| formula | method | remark | result | measured |
|---|---|---|---|---|
| KI(110) [Fm-3m]/CuGaSe2(101) [I-42d] stack | r2SCAN+rVV10 | - | work of separation 0.37 J/m²; shortest distance across 2.72 Å; interface dipole -1.46 eV | - |
| Na2PtO2(011) [Immm]/Cu3VS4(110) [P-43m] stack, fit 2 | r2SCAN+rVV10 | - | work of separation 1.02 J/m²; shortest distance across 1.94 Å; interface dipole -1.75 eV | - |
| BaSe(100) [Fm-3m]/BaTiF6(10-10) [R-3m] stack | r2SCAN+rVV10 | - | work of separation 0.26 J/m²; shortest distance across 2.74 Å; interface dipole -0.16 eV | - |
| Pm-3m PrMg(110) on I4/mmm WSi2(110) | r2SCAN+rVV10 | - | work of separation 2.84 J/m²; shortest distance across 2.70 Å; contact potential -0.816 eV | - |
| Bi2O2Se(103) [I4/mmm]/Ge3N4(10-10) [P31c] stack | r2SCAN+rVV10 | - | work of separation 1.71 J/m²; shortest distance across 1.78 Å; interface dipole -0.71 eV | - |
| C2221 Y3TaO7(100) on Pnma GeSe(001) | r2SCAN+rVV10 | - | work of separation 0.98 J/m²; shortest distance across 1.89 Å; interface dipole -2.37 eV | - |
| Sn(100) deposited on BN(0001) (layered boron nitride structure) | r2SCAN+rVV10 | this method failed its lab check | work of separation 0.34 J/m²; work of adhesion (at most twice the metal's surface energy) 0.34 J/m²; contact angle 115 degrees | Sn on BN (cubic): work of adhesion = 0.115 J/m² (1373 K, liquid metal, wetting angle) |
| Ar(100) [Fm-3m]/BaTiF6(10-10) [R-3m] stack | r2SCAN+rVV10 | - | work of separation 0.0848 J/m²; shortest distance across 3.35 Å; interface dipole 0.0252 eV | - |
| ZrC(100) [Fm-3m]/TiS2(0001) [P-3m1] stack | r2SCAN+rVV10 | this method failed a lab check: work of separation | work of separation 0.84 J/m² | - |
| YSe(100) [Fm-3m]/Rb2PtC2(10-10) [P-3m1] stack | r2SCAN+rVV10 | this method failed a lab check: work of separation | work of separation 0.228 J/m² | - |
| SrPd2(111) [Fd-3m]/Ba5Nb4O15(0001) [P-3m1] stack | r2SCAN+rVV10 | this method failed a lab check: work of separation | work of separation 1.70 J/m² | - |
| La2SiO5(100) [P21/c]/BaTiF6(10-10) [R-3m] stack | r2SCAN+rVV10 | - | work of separation 0.52 J/m²; shortest distance across 2.62 Å; interface dipole -0.96 eV | - |
| P63/mmc Sr(0001) on P63mc MoN(11-20) | r2SCAN+rVV10 | - | work of separation 2.19 J/m²; shortest distance across 2.40 Å; contact potential -1.33 eV | - |
| Ba3V2O8(0001) [R-3m]/La2O3(0001) [P-3m1] stack | r2SCAN+rVV10 | - | work of separation 0.66 J/m²; shortest distance across 2.51 Å; interface dipole -1.74 eV | - |
| Os(0001) deposited on PbF2(110) (fluorite structure) | r2SCAN+rVV10 | this method failed a lab check: a work of adhesion's change between two substrates | work of separation 0.81 J/m²; work of adhesion (at most twice the metal's surface energy) 0.81 J/m²; contact angle 141 degrees | - |
| Pa-3 MgSe2(110) on F-43m ZnS(110) | r2SCAN+rVV10 | - | work of separation 0.63 J/m²; shortest distance across 2.41 Å; interface dipole -0.10 eV | - |
| I4/mmm In(101) on P3112 V6C5(0001) | r2SCAN+rVV10 | - | work of separation 2.17 J/m²; shortest distance across 2.30 Å; contact potential -1.48 eV | - |
| ZnS(110) [F-43m]/Ba2HfS4(001) [I4/mmm] stack | r2SCAN+rVV10 | - | work of separation 0.431 J/m²; shortest distance across 2.37 Å; interface dipole 1.61 eV | - |
| Pt(111) [Fm-3m]/AgCoO2(0001) [P63/mmc] stack | r2SCAN+rVV10 | this method failed a lab check: work of separation | work of separation 2.63 J/m² | - |
| SiTe2(01-11) [P-3m1]/NaH(100) [Fm-3m] stack | r2SCAN+rVV10 | this method failed a lab check: work of separation | work of separation 0.165 J/m² | - |
| Si(100) [Fd-3m]/SnF3(100) [Fm-3m] stack | r2SCAN+rVV10 | - | work of separation 0.98 J/m²; shortest distance across 1.67 Å | - |
| Mo5Si3(101) [I4/mcm]/Ti5Al2C3(0001) [R-3m] stack | r2SCAN+rVV10 | - | work of separation 4.45 J/m²; shortest distance across 2.42 Å; contact potential -0.11 eV | - |
| Cu(100) [Fm-3m]/NaBr(100) [Fm-3m] stack | r2SCAN+rVV10 | this method failed a lab check: work of separation | work of separation 0.470 J/m² | - |
| I41/amd Sn(100) on I4/mcm Ni2B(101), fit 2 | r2SCAN+rVV10 | - | work of separation 2.63 J/m²; shortest distance across 2.40 Å; contact potential -0.824 eV | - |